Simulation summary

Within MACE-MPA-0 (machine-learned potential), tetragonal UNi₂Si₂ [No. 129] (remark: not the ground state) is found to have a heat of formation of -0.60 eV per atom.